Calculated properties

Ir3Sn4 (R-3m), 193Ir Mössbauer spectrum by r²SCAN -> mean isomer shift δ with respect to metallic iridium -0.10 mm/s
MgIr6Ga5 (Cmmm), 193Ir Mössbauer spectrum by r²SCAN -> mean isomer shift δ with respect to metallic iridium -1.12 mm/s